| crystal | space group | theory | result |
|---|---|---|---|
| BiIn16V15O64 | P1 | r2SCAN | conventional cell volume 1087 Å³; number of atoms in the cell 96 |
| Ti4CoAlN2 | P-6m2 | WC | volume of the conventional unit cell 97.46 Å³; number of formula units Z 1 |
| Sr2Pd2Mn2SiGe3 | C2 | PBEsol | volume of the conventional unit cell 373.8 Å³; number of atoms in the cell 20; volume per atom 18.69 Å³ |
| Nb3MoS4Se4 | Pm | PBE+D3(BJ) | cell volume V (12 atoms) 235.5 Å³; volume per atom 19.63 Å³ |
| FeCo2Pt2 | I4/mmm | MACE-MPA-0 (machine-learned potential) | unit cell volume 132.2 Å³; number of formula units Z 2 |
| CTe2 | Pbcn | HSE06+D3 | conventional cell volume (Z = 4) 464.4 Å³ |
| Rb2CuVS4 | Fddd | revPBE+D3 | unit cell volume (64 atoms) 1641 Å³; volume per atom 25.64 Å³ |
| MnGeO2 | Cmc21 | rev-vdW-DF2 | unit cell volume (Z = 4) 216.2 Å³; volume per atom 13.51 Å³ |